Computed values

Task: estimate the DFT-r2SCAN result for FeRuIrSi (F-43m).
Answer: energy above hull 28 meV/atom, cohesive energy 6.13 eV/atom, states at Fermi level 0.53 per eV per atom, unenhanced Sommerfeld coefficient 5.04 mJ/(mol K²), density 12.13 g/cm³ and formation energy with spin-orbit coupling -0.435 eV/atom

Task: estimate the PET-OMat, harmonic, on a structure that the potential relaxed and DFT didn't result for BaRu2O5 (R3m).
Answer: ratio of the lowest phonon gap's upper edge to its lower (1 if there is no gap) by a learned potential 1.03, zero-point energy by a learned potential 58.7 meV per atom and vibrational entropy at 298 K by a learned potential 176.8 J/(mol K)

Task: estimate the DFT-r2SCAN result for Zr4CSb2N (P-3m1).
Answer: energy above hull 98 meV/atom, cohesive energy 6.11 eV/atom, states at Fermi level 0.45 per eV per atom, unenhanced Sommerfeld coefficient 8.40 mJ/(mol K²), density 7.41 g/cm³ and formation energy with spin-orbit coupling -1.076 eV/atom

Task: estimate the DFT-r2SCAN result for Ti3MnAl3Ge2 (P-62m).
Answer: energy above hull 121 meV/atom, cohesive energy 4.41 eV/atom, states at Fermi level 0.34 per eV per atom, unenhanced Sommerfeld coefficient 7.20 mJ/(mol K²) and density 5.07 g/cm³